monoclinic SrAu₆Ga₂ [C2/m] was studied in DFT-r2SCAN, where its convex hull distance ΔE_hull equals 63 meV atom⁻¹, its atomization energy per atom equals 3.46 eV/atom, its N(E_F) equals 0.30 per eV per atom, its band value of the electronic specific heat coefficient equals 6.39 mJ/(mol K²), its ρ equals 12.54 g/cc and its SOC-corrected formation energy equals -0.350 eV/atom.

Y4In3Ga [P4/mmm] was studied in DFT-r2SCAN, where its convex hull distance ΔE_hull equals 48 meV atom⁻¹, its atomization energy per atom equals 3.92 eV/atom, its N(E_F) equals 0.47 per eV per atom, its band value of the electronic specific heat coefficient equals 8.88 mJ/(mol K²) and its ρ equals 6.27 g/cc.

cubic Ni₁₀GaB₃ [Fm-3m] was studied in DFT-r2SCAN, where its convex hull distance ΔE_hull equals 30 meV atom⁻¹, its atomization energy per atom equals 5.12 eV/atom, its N(E_F) equals 0.52 per eV per atom, its band value of the electronic specific heat coefficient equals 17.4 mJ/(mol K²) and its ρ equals 8.30 g/cc.

Within DFT-PBEsol, trigonal GaAl₅N₃P₃ [P3m1] is found to have a lowest zone-center optical phonon frequency (negative if imaginary) of 57.69 cm-1, an average linear thermal expansion coefficient at 300 K of 2.758 10⁻⁶/K, a Grüneisen coefficient at a temperature of 300 K of 0.450, a C_p at 300 K of 231.4 J/(mol K) and a 298.15 K entropy of 237.4 J/(mol K).

Within DFT-r2SCAN, La2Pt4CuAl3 [P-4m2] is found to have a convex hull distance ΔE_hull of 33 meV atom⁻¹, an atomization energy per atom of 5.59 eV/atom, a N(E_F) of 0.61 per eV per atom, a band value of the electronic specific heat coefficient of 14.4 mJ/(mol K²), a ρ of 10.41 g/cc and a SOC-corrected formation energy of -1.046 eV/atom.

The (111) face of cubic RhPt₃ [Pm-3m] (4.5 Å film) was studied in PBEsol+DMFT, where its coefficient of the T-linear term in the electronic heat capacity equals 22.920 mJ/(mol K²).

cubic CaTiSe₃ [Pm-3m] was studied in PBEsol+DMFT, where its coefficient of the T-linear term in the electronic heat capacity equals 4.430 mJ/(mol K²).

Within r2SCAN+rVV10, orthorhombic YTe₃ [Cmcm] is found to have a convex hull distance ΔE_hull of 0.0 meV atom⁻¹, an atomization energy per atom of 4.05 eV/atom, a N(E_F) of 0.20 per eV per atom, a band value of the electronic specific heat coefficient of 1.92 mJ/(mol K²), a ρ of 6.53 g/cc and a SOC-corrected formation energy of -1.075 eV/atom.